First-principles data

Compound  Symmetry  Case  Theory  Remark  Result
Ti₇HfC₂N₂  Pmm2  neutral vacant carbon site (site 1 of 2), 36-atom supercell, elemental reference states  HSE06  doubtful: it includes the strain energy of another functional's geometry  defect formation enthalpy ΔH_f 2.88 eV
NiFeTa₄  P4/mcc  -  r²SCAN  -  total DOS at the Fermi energy calculated with SOC 0.79 per eV per atom; E_coh (SOC) 6.69 eV per atom
SnCo₅Sc₂B₂  P4/mbm  -  r²SCAN  -  saturation magnetization 0.058 T; P(E_F) 40 %
Mo₃Ti₂Si₄  P2₁/c  -  r²SCAN  -  Ti 3d PDOS per atom integrated over occupied states 2.9; barycentre of the filled part of the Ti 3d band referenced to the Fermi energy -2.32 eV; Mo 4d PDOS per atom integrated over occupied states 5.6; barycentre of the filled part of the Mo 4d band referenced to the Fermi energy -3.12 eV; Si 3p PDOS per atom integrated over occupied states 2.8; barycentre of the filled part of the Si 3p band referenced to the Fermi energy -4.23 eV
BiSbTe₃  R3m  temperature: 600, bands: hse06, carriers: holes, doping: 19  AMSET without the carriers' screening of phonons (r2SCAN's bands fitted to HSE06's, with spin-orbit coupling)  -  POP share of the total hole scattering rate at 600 K (pure crystal) 82 %; Fröhlich scattering rate for holes in the pristine material at 600 K 71.0 per ps; electrical conductivity σ computed with AMSET for 10¹⁹ cm⁻³ hole doping at 600 K 284 S/cm; Seebeck coefficient calculated with AMSET at 600 K and a hole concentration of 10¹⁹ cm⁻³ 95 μV/K
Sr3Rh8B6  Fmmm  -  r2SCAN + SOC  The undoped crystal's own electrons and holes change the coefficient by 10 μV/K or more up to 10²¹ per cm³ at 300 K, up to 10²¹ at 600 K and up to 10²¹ at 900 K, and the second set's often at heavier doping and lower temperature too. Those values, of which some even have their sign reversed, hang on the overlap, and on giving electrons and holes the same relaxation time. r2SCAN can close a real gap. HSE06 gives these bands no gap  intrinsic thermopower at 300 K 2 μV/K; intrinsic thermopower at 600 K 2 μV/K; intrinsic thermopower at 900 K 2 μV/K
AgIn5Se8  P-42m  In vacancy, site 1b at 0.5 0.5 0.5  r2SCAN+rVV10 with HSE06 band edges  further charges may be stable  number of singly occupied orbitals in the -1 charge state 0.00; number of singly occupied orbitals in the -2 charge state 1; number of singly occupied orbitals in the -3 charge state 0.00
monoclinic copper germanium sulfide  Cc  sulfur self-interstitial, Δμ at the growth limit of lowest defect ΔH_f  r2SCAN with HSE06 band edges  further charges may be stable  formation energy at the VBM for charge state 0 2.64 eV; formation energy at the VBM for charge state -2 5.26 eV
6H-SiC(0001) covered by ZrCr₂  -  -  r²SCAN  -  interfacial energy σ 0.22 J m-2
Rh₆Mn₅Ge  Immm  -  r²SCAN  -  zz component of the Ge electric-field-gradient tensor in its principal axis system -0.38 ×10²¹ V/m²; EFG asymmetry parameter η at the Ge site 0.26; magnitude of the Ge quadrupole coupling constant 1.82 MHz; highest zero-field quadrupole resonance frequency of the Ge nuclei 0.301 MHz
CaAgSe₂O₆  C2/c  -  r2SCAN and HSE06  -  highest LO frequency of the IR-active modes 870 cm⁻¹
PdBa₂F₆  Cmce  -  r²SCAN  -  closest Pd–F contact distance 1.98 Å; closest Ba–F contact distance 2.65 Å